Compound  Space group  Case  Method  Result  expt.
gallium phosphide (GaP)  -  -  r2SCAN+rVV10, harmonic  ratio of the lowest phonon gap's upper edge to its lower (1 if there is no gap) by r2SCAN 1.31; zero-point energy by r2SCAN 47.1 meV per atom; vibrational entropy at 298 K by r2SCAN 50.8 J/(mol K)  standard entropy 12.5 cal/(mol K) (298 K)
IrSi2  Fm-3m  -  r2SCAN, harmonic  ratio of the lowest phonon gap's upper edge to its lower (1 if there is no gap) by r2SCAN 1.34; zero-point energy by r2SCAN 43.8 meV per atom; vibrational entropy at 298 K by r2SCAN 81.6 J/(mol K)  -
InRb$_2$Ge$_4$As$_7$  Cm, No. 8  -  r2SCAN, harmonic  ratio of the lowest phonon gap's upper edge to its lower (1 if there is no gap) by r2SCAN 1.04; zero-point energy by r2SCAN 27.1 meV per atom; vibrational entropy at 298 K by r2SCAN 546 J/(mol K)  -
In$_3$NaAs$_2$Se$_2$  P-4m2, No. 115  -  r2SCAN+rVV10, harmonic  ratio of the lowest phonon gap's upper edge to its lower (1 if there is no gap) by r2SCAN 1; zero-point energy by r2SCAN 26.5 meV per atom; vibrational entropy at 298 K by r2SCAN 314.4 J/(mol K)  -
rock salt scandium bismuthide (ScBi)  -  -  r2SCAN, harmonic  ratio of the lowest phonon gap's upper edge to its lower (1 if there is no gap) by r2SCAN 1.44; zero-point energy by r2SCAN 23.8 meV per atom; vibrational entropy at 298 K by r2SCAN 81.0 J/(mol K)  -
LiTi3O6  C2/m  -  r2SCAN, harmonic  ratio of the lowest phonon gap's upper edge to its lower (1 if there is no gap) by r2SCAN 1; zero-point energy by r2SCAN 70.8 meV per atom; vibrational entropy at 298 K by r2SCAN 160 J/(mol K); harmonic heat capacity per volume at 298 K by r2SCAN 2.968 MJ/(m³·K)  -
BiSn$_2$Ba$_2$  Cmmm, No. 65  -  r2SCAN, harmonic  ratio of the lowest phonon gap's upper edge to its lower (1 if there is no gap) by r2SCAN 1.28; zero-point energy by r2SCAN 14.2 meV per atom; vibrational entropy at 298 K by r2SCAN 262.5 J/(mol K)  -
Ga$_4$Hg$_2$GeSiP$_8$  Pm, No. 6  -  r2SCAN, harmonic  ratio of the lowest phonon gap's upper edge to its lower (1 if there is no gap) by r2SCAN 1.08; zero-point energy by r2SCAN 45.0 meV per atom; vibrational entropy at 298 K by r2SCAN 448 J/(mol K)  -
LaCd3As3  Cmcm  -  r2SCAN, harmonic  ratio of the lowest phonon gap's upper edge to its lower (1 if there is no gap) by r2SCAN 1; zero-point energy by r2SCAN 21.9 meV per atom; vibrational entropy at 298 K by r2SCAN 305.2 J/(mol K)  -
Ca3Co2O6  R-3c  -  r2SCAN, harmonic  ratio of the lowest phonon gap's upper edge to its lower (1 if there is no gap) by r2SCAN 1.08; zero-point energy by r2SCAN 61.8 meV per atom; vibrational entropy at 298 K by r2SCAN 210 J/(mol K); harmonic heat capacity per volume at 298 K by r2SCAN 2.96 MJ/(m³·K)  -
kesterite ZnAg$_2$SiSe$_4$  -  -  r2SCAN+rVV10, harmonic  ratio of the lowest phonon gap's upper edge to its lower (1 if there is no gap) by r2SCAN 1.66; zero-point energy by r2SCAN 29.5 meV per atom; vibrational entropy at 298 K by r2SCAN 317.6 J/(mol K)  -
CdAg$_2$SiTe$_4$  I-4, No. 82  -  r2SCAN, harmonic  ratio of the lowest phonon gap's upper edge to its lower (1 if there is no gap) by r2SCAN 2.04; zero-point energy by r2SCAN 22.7 meV per atom; vibrational entropy at 298 K by r2SCAN 363.2 J/(mol K)  -
Al$_3$MgON$_3$  Pmn2$_1$, No. 31  -  r2SCAN, harmonic  ratio of the lowest phonon gap's upper edge to its lower (1 if there is no gap) by r2SCAN 1; zero-point energy by r2SCAN 92.0 meV per atom; vibrational entropy at 298 K by r2SCAN 91.2 J/(mol K)  -
Ti$_3$Ca$_2$O$_8$  C2/m, No. 12  element: Ti  r2SCAN, harmonic  ratio of the lowest phonon gap's upper edge to its lower (1 if there is no gap) by r2SCAN 1; zero-point energy by r2SCAN 69.1 meV per atom; vibrational entropy at 298 K by r2SCAN 230 J/(mol K); mean frequency of Ti's vibrations by r2SCAN 292 cm⁻¹; mean force constant of Ti by r2SCAN 339 N/m  -
LuNi4P2  P42/mnm  -  r2SCAN, harmonic  ratio of the lowest phonon gap's upper edge to its lower (1 if there is no gap) by r2SCAN 1.13; zero-point energy by r2SCAN 40.6 meV per atom; vibrational entropy at 298 K by r2SCAN 192.5 J/(mol K)  -
ZnAl3ZrN5  R3m  -  r2SCAN, harmonic  ratio of the lowest phonon gap's upper edge to its lower (1 if there is no gap) by r2SCAN 1; zero-point energy by r2SCAN 83.5 meV per atom; vibrational entropy at 298 K by r2SCAN 141 J/(mol K)  -